According to r2SCAN+rVV10, Hg2 Lu5 N5 in I4/mmm has a formation enthalpy of -1.65 eV atom⁻¹. According to DFT (PBEsol), Cu3 Pt2 in P-3m1 has a mean atomic volume of 14.8 Å³ per atom. At the PET-OMAD-S (machine-learned potential) level, chalcopyrite GaP0.5As0.5 shows a mean atomic volume of 21.3 Å³ per atom. According to r2SCAN meta-GGA, Mg6 N2 Te3 in I4/mmm has a magnetic moment of 0.00 Bohr magnetons per atom. According to r2SCAN+rVV10, Cl1 O6 Ta1 Te2 in P-1 has a formation enthalpy of -1.79 eV atom⁻¹. According to r2SCAN+U, HeCoF3 in P4/mbm has a density of 3.57 g/cm3 and an energy relative to competing phases of 24 meV per atom. According to r2SCAN+U, MnMo2O4 in I41/amd has a density of 5.87 g/cm3. According to r2SCAN+rVV10, RbPd2F5 in Imma has a computed energy gap of 0.85 eV.